[DFT (r2SCAN)] Mg4AuZn3 (R-3m): real part of the dielectric constant at a wavelength of 633 nm = -32, imaginary part of the relative permittivity at 633 nm = 11
[DFT (r2SCAN)] TiRu4Si3 (Pmmm): real part of the dielectric constant at a wavelength of 633 nm = 18, imaginary part of the relative permittivity at 633 nm = 19
[DFT (r2SCAN)] AgCu2TeSe (P2_1/m): real part of the dielectric constant at a wavelength of 633 nm = 4.5, imaginary part of the relative permittivity at 633 nm = 1.1
[DFT (r2SCAN)] BaMg3Sn2 (C2/m): real part of the dielectric constant at a wavelength of 633 nm = 9.2, imaginary part of the relative permittivity at 633 nm = 26
[DFT (r2SCAN)] VPt2Zn (P4/mmm): real part of the dielectric constant at a wavelength of 633 nm = 0.78, imaginary part of the relative permittivity at 633 nm = 26
[DFT (r2SCAN)] AuZn8Ga2 (C2/m): real part of the dielectric constant at a wavelength of 633 nm = -23, imaginary part of the relative permittivity at 633 nm = 31
[DFT (r2SCAN)] SrNiRhP2 (I-4m2): real part of the dielectric constant at a wavelength of 633 nm = -2.1, imaginary part of the relative permittivity at 633 nm = 6.5
[DFT (r2SCAN)] CoPdAl2 (P4/mmm): real part of the dielectric constant at a wavelength of 633 nm = 0.43, imaginary part of the relative permittivity at 633 nm = 7.5